DFT results

According to r²SCAN, BaGa3 in #194 has an interband ε_2 at 3 eV of 13 and an interband ε_2 at 5 eV of 7.4.
According to r²SCAN, Lu2FeB6 in #55 has an interband ε_2 at 3 eV of 15 and an interband ε_2 at 5 eV of 8.1.